AgCNTe [Pnnm] was studied in DFT (LDA), where its hole conductivity effective mass (directional harmonic mean) equals 0.449 m_e.